Calculated properties

At the r2SCAN level, InAlP2 [I-42d] shows a sum of the elastic compliance constants s<sub>11</sub> and s<sub>12</sub> at 0 K of 8.82 1/TPa, an elastic compliance S<sub>13</sub> at 0 K of -4.53 1/TPa and an elastic compliance S<sub>33</sub> at 0 K of 13.3 1/TPa.